crystal  symmetry  theory  remark  enthalpy of formation [eV per atom]
In8P7As  Fmm2  r²SCAN  -  -0.37
AlNb3O6  R-3  r²SCAN  -  -2.71
Ag2CuAl  P4mm  BLYP  -  -0.06
CePt2Zn3  P6/mmm  GGA-PBEsol  -  -0.64
Na2Ti2Sb2O  I4/mmm  r²SCAN  -  -1.25
SnGe4Si  P3m1  GGA-PBEsol  -  0.06
MnPd6Al  P4/mmm  r²SCAN  -  -0.48
elpasolite Cs2AgBiCl6  -  LAK  -  -1.70
Ti2CN  P63/mmc  r²SCAN  -  -1.38
SrPt5Si2  Immm  r²SCAN  -  -0.87
HfZrAg3  P4/nmm  r²SCAN  -  -0.07
CoPO4·H2O  C2/c  r2SCAN+U  -  -1.68
MoW3Rh8  Cm  WC  doubtful: it includes the strain energy of another functional's geometry  -0.26
CaPtH2F8  C2/m  r2SCAN+rVV10  -  -2.24
Ag2SbGaTe4  C2  PET-OMat-S (machine-learned potential)  -  -0.13
YSe3  C2  r2SCAN+rVV10  -  -1.32